First-principles data

With r²SCAN, we obtain for the F 1s level in BaZnF4 (Cmc21, no. 36) (reference: LiF, in space group 225) a BE shift of 0.46 eV, a core-level binding energy shift due to initial-state effects of 1.42 eV and a core-level shift due to final-state effects of -0.97 eV.